DFT results

compound; space group; system; functional; remark; result
dicesium lithium chromicyanide (Cs2LiCr(CN)6); Fm-3m, cubic; -; DFT-r2SCAN; -; "ΔE_hull 163 meV/atom; E_coh per atom 5.30 eV per atom; mass per unit volume 2.56 g/cm3"
Zn2OS; I-42d, tetragonal; Al replacing Zn, under the most favorable growth conditions for the defect; r2SCAN with HSE06 band edges; -; midgap formation energy 1.06 eV
amorphous O66.67Zr33.33; -; vacant O site, site average; DFT-HSE06; "this method failed its lab check; a learned potential made the glass"; "(-1/-2) thermodynamic transition level above the valence band edge 4.76 eV; (-1/-2) thermodynamic transition level below the conduction band edge 0.44 eV; (+2/0) thermodynamic transition level above the valence band edge 4.30 eV; (+2/0) thermodynamic transition level below the conduction band edge 0.91 eV; (+1/-1) thermodynamic transition level above the valence band edge 4.49 eV; (+1/-1) thermodynamic transition level below the conduction band edge 0.72 eV"
PaTe2Cl2; C2/m, monoclinic; -; r2SCAN+rVV10; -; DOS at E_F 0.41 per eV per atom
hafnium zirconium oxide HfZr3O8; I-42m, tetragonal; vacant Hf site; DFT-HSE06; -; "(+4/+3) thermodynamic transition level above the valence band edge 1.00 eV; (+4/+3) thermodynamic transition level below the conduction band edge 4.83 eV"
zinc vanadium nitride Zn2VN3; Cmc2_1, orthorhombic; vacant Zn site; DFT-HSE06; further charges may be stable; "(+4/+3) thermodynamic transition level above the valence band edge 0.72 eV; (+4/+3) thermodynamic transition level below the conduction band edge 1.62 eV; (+3/-2) thermodynamic transition level above the valence band edge 0.79 eV; (+3/-2) thermodynamic transition level below the conduction band edge 1.55 eV"
copper germanide Cu5Ge; C2/m, monoclinic; (100) surface plane, 11.4 Å slab; HSE12s; doubtful: it includes the strain energy of another functional's geometry; E_surf 1.25 J m-2
CsK2GaSb2; Ibam; -; r2SCAN+rVV10; -; "absolute value of the nuclear quadrupole coupling constant of potassium 3.87 MHz; K NQR frequency ν_NQR (highest line) 1.95 MHz; electric field gradient V_zz at Ga 0.97 ×10²¹ V/m²; asymmetry parameter η of the Ga EFG tensor 0.85; absolute value of the nuclear quadrupole coupling constant of gallium 4.02 MHz; Ga NQR frequency ν_NQR (highest line) 2.24 MHz"
intermetallic MgZrRhZn; F-43m, cubic; neutral vacant Zn site, supercell size: 32 atoms, reference: pure elements; PET-OMat-S (machine-learned potential); -; E_f 0.91 eV
Al4NP2As; Pmm2, orthorhombic; -; DFT-PBEsol; -; electronic density of states near the Fermi level (within about 0.2 eV) 0.039 states/eV per atom
YInCl4; C2/c; -; r2SCAN+rVV10 shifted to the HSE06 gap; -; "threshold energy for direct absorption of 1 per micrometer 4.22 eV; theoretical absorption onset relative to the band gap 0.10 eV; threshold energy for direct absorption of 10 per micrometer 4.39 eV; absorption coefficient at 589 nm from direct transitions 0.00 per μm; ideal solar cell efficiency for a 0.5 μm thick absorber with direct absorption only 0.0 %"
amorphous Si0.84Ba0.06B0.05La0.05O1.33N0.37; -; -; r2SCAN+rVV10; a learned potential made the glass; "average Born dynamical charge of boron 2.26 e; average Born dynamical charge of barium 2.64 e; average Born dynamical charge of lanthanum 3.78 e; average Born dynamical charge of nitrogen -2.08 e; average Born dynamical charge of oxygen -1.78 e; average Born dynamical charge of silicon 3.19 e"
scandium zirconium nitride Sc8ZrN6; R-3, rhombohedral; -; isotropic Eliashberg theory in r2SCAN; -; isotropic Eliashberg T_c (r2SCAN, SOC-corrected where applicable) 0.0 K
Y8PTe4S3; R-3m; -; r2SCAN+rVV10; -; "Y 4d projected DOS at the Fermi level (states/eV per Y atom) 0.44; P 3p projected DOS at the Fermi level (states/eV per P atom) 0.040; Te 5s projected DOS at the Fermi level (states/eV per Te atom) 0.004; Te 5p projected DOS at the Fermi level (states/eV per Te atom) 0.055; S 3p projected DOS at the Fermi level (states/eV per S atom) 0.033"
Al2O3–Lu3Al interface; -; -; r2SCAN with HSE06 band edges; "a learned potential made the glass; doubtful"; hole Schottky barrier 4.91 eV
K2Fe2O(C2O4)2Cl2·4H2O; Fdd2, orthorhombic; -; r2SCAN+U+rVV10; -; "H–O nearest-neighbor distance 0.97 Å; C–O nearest-neighbor distance 1.25 Å; Fe–O nearest-neighbor distance 1.81 Å; H–Cl nearest-neighbor distance 2.22 Å; K–O nearest-neighbor distance 2.72 Å"